Simulation summary

CdCa2As2 (Cmc21) by HSE06+D3 → ΔHf -1.10 eV/atom